Computed values

Pd2Ge3 (Pnma), (001) surface, 9.5 Å film / optPBE-vdW / density of electronic states g(E) within roughly 0.2 eV on either side of the Fermi level 0.353 states/eV per atom